r²SCAN+rVV10 run on NaAsSe2 in Pc, (100) surface (remark: may be polar) finished: surface energy γ = 0.27 J/m2
DFT (r2SCAN) run on FeCo5Ga4 in P4/mmm finished: avg. Bader charge (Fe) = 0.34 e, avg. Bader charge (Co) = -0.30 e, avg. Bader charge (Ga) = 0.29 e
DFT (r2SCAN) run on Al1 Cu8 in I4/mmm, No. 139 finished: Drude plasma frequency = 8.16 eV, RMS Fermi velocity = 10.1 ×10⁵ m/s, figure of merit ρ0λ = 7.70 ×10⁻¹⁶ Ω m², smallest intraband plasma frequency = 8.04 eV, largest intraband plasma frequency = 8.40 eV, ρ0λ along the best axis = 7.29 ×10⁻¹⁶ Ω m²
vdW-DF3-opt2 run on Rb2Zn2O3 in P21/c finished: crystallographic density Dx = 5.22 g/cm3, energy above the convex hull of competing phases = 41 meV per atom
DFT (r2SCAN) run on Ce2Ni3PtSi4 in P-4m2 finished: minimum Ni–Si interatomic distance = 2.33 Å, minimum Pt–Si interatomic distance = 2.42 Å, minimum Ce–Si interatomic distance = 3.08 Å
DFT (r2SCAN) run on K2Ni3S4 in Fddd (remark: without LO-TO splitting) finished: maximum zone-center phonon frequency (no LO-TO splitting) = 378 cm⁻¹
DFT (r2SCAN) run on Li1 Na1 O1 in F-43m, No. 216 finished: wavenumber of the lowest-lying optical phonon at the Brillouin zone centre (negative if imaginary) = 304.6 cm⁻¹
revTPSS run on Ba2AgSbO6 in I4/m, +1.2% uniaxial strain along [001] finished: conduction-band effective mass = 2.18 m₀
a hydrogen-like model (on r²SCAN+rVV10's band mass) run on ordered CdSn0.5Si0.5As2 in I-4, No. 82, Li_Cd center (remark: a hydrogen-like estimate) finished: acceptor ionisation energy (EA − EV) = 0.02 eV, min(ET − EV, EC − ET) for the deepest defect level = 0.02 eV
DFT (r2SCAN) run on manganese(II) nitride in R-3c, No. 167 finished: avg. Bader charge (Mn) = 1.09 e, avg. Bader charge (N) = -1.64 e
DFT (r2SCAN) run on B2 HoRh(110) surface, terminated by HoRh over HoRh finished: work function Φ = 3.68 eV
DFT (r2SCAN) run on N3 Sc2 Ti1 in C2/m, No. 12 finished: volume = 10.6 Å^3/atom
HISS run on iron monosilicide in P6/mmm, No. 191 finished: magnetization M = 1.23 Bohr magnetons per atom [expt.: FeSi (phase not stated): saturation moment per atom = 0.1 μB (5 K, disordered alloy, per Fe atom, magnetisation measurements)]
DFT (r2SCAN) run on Nb4 Ru1 Ta3 in P4/mmm, No. 123 finished: worst-axis resistivity scaling figure of merit ρ0 × λ = 16.7 ×10⁻¹⁶ Ω m²
r²SCAN+rVV10 run on PbSc2Se4 in Pnma finished: hole effective mass along c = 0.60 m₀, mh* (∥ b) = 1.2 m₀, mh* (∥ a) = 1.8 m₀
DFT (r2SCAN) run on Ga2 La3 Sn2 in Immm, No. 71 finished: average volume of lanthanum atoms by Bader partitioning = 26.6 Å^3, average volume of gallium atoms by Bader partitioning = 24.5 Å^3, average volume of tin atoms by Bader partitioning = 35.9 Å^3
DFT (r2SCAN) run on Ca2 Ge3 Ir4 Mg1 in P-4m2, No. 115 finished: bulk elastic modulus = 138 GPa
r²SCAN+rVV10 with HSE06 band edges run on TiO2(100) (P4_2/mnm)/AlF3(01-12) interface finished: band offset VBM(film) − VBM(substrate) = 2.63 eV, band offset CBM(film) − CBM(substrate) = -4.74 eV
hybrid DFT (HSE06) run on LaSiAs3 in Pna21 finished: calculated Eg^dir = 0.81 eV
r²SCAN shifted to the HSE06 gap run on ordered Mg0.5Zn0.5SO4 in P2_1/c, No. 14 finished: long-wavelength index of refraction = 1.63, electronic contribution to the dielectric constant = 2.66, real refractive index (589 nm) = 1.64, long-wavelength birefringence = 0.017, birefringence value (Δn) at λ = 589 nm = 0.018, Abbe's number = 82
DFT (r2SCAN) run on ordered Cd0.25Zn0.75S in P-43m, No. 215 finished: maximum phonon wavenumber = 332 cm⁻¹, highest zone-center longitudinal optical phonon frequency = 329 cm⁻¹, mean vibrational frequency = 202 cm⁻¹, Debye temperature from the mean phonon frequency = 388 K, widest phononic band gap = 63 cm⁻¹, ZPE = 37.6 meV per atom
r²SCAN+rVV10 run on amorphous In54Sn25Zn21 oxide (remark: a learned potential made the glass) finished: mass density ρm = 6.68 g/cm3
r²SCAN+rVV10 run on ordered In0.25Ga0.75Sb0.75As0.25 in Pmn2_1, No. 31 finished: bulk elastic modulus = 56 GPa
SCAN run on Lu1 Ni2 Sb2 Y1 in P-4m2, No. 115, 2 + 2 superlattice (remark: doubtful: it includes the strain energy of another functional's geometry) finished: formation energy per atom = -0.99 eV per atom
r²SCAN+rVV10 run on C7H9NO2 in P-1, No. 2 finished: energy above the convex hull = 190 meV per atom, crystal binding energy relative to isolated atoms = 4.76 eV per atom, crystallographic density Dx = 1.50 g/cm3
hybrid DFT (HSE06) run on amorphous WO3, P on O's site (remark: this method missed its lab check; a learned potential made the glass; only 2 of 6 sites gave a value) finished: site-to-site standard deviation of the vertical transition level (0 → +1) relative to the valence band maximum = 1.18 eV
DFT (r2SCAN) run on Hg1 Li1 O4 P1 in P-42_1m, No. 113 finished: B/G ratio = 2.94, P-wave velocity VP = 4.64 km s⁻¹, transverse wave speed cT = 2.25 km s⁻¹, Debye velocity = 2.53 km s⁻¹, Debye temperature = 326 K, minimum lattice thermal conductivity κ_min = 0.96 W m-1 K-1
PET-OMat-S (machine-learned potential) run on As1 P2 Se1 Y4 in P2/m, No. 10, +1.5% biaxial strain in the (001) plane, other dimensions held finished: strain-induced change in total energy = 5.912 meV per atom, half-trace of the in-plane stress tensor (compression negative) = 2.602 GPa
r²SCAN+rVV10 run on Br6 Ca1 Tl4 in R-3c, No. 167 finished: abs(CQ) for Br = 19.7 MHz, position of the highest-frequency peak in the bromine NQR spectrum = 11.1 MHz
DFT (r2SCAN) run on Co2 In1 Ta2 in P4/mbm, No. 127 finished: real part of the dielectric constant at a wavelength of 633 nm = 12, imaginary part of the relative permittivity at 633 nm = 29
hybrid DFT (HSE06) run on melilite-type Ba2MgGe2O7 finished: calculated band gap = 5.52 eV
DD-RSH-CAM run on antimony trisulfide in P-1, No. 2, S_Sb center, site 2i at 0.06 0.14 0.15 finished: transition level ε(1+/1-) measured from the VBM = 1.37 eV, transition level ε(1+/1-) measured down from the CBM = 1.36 eV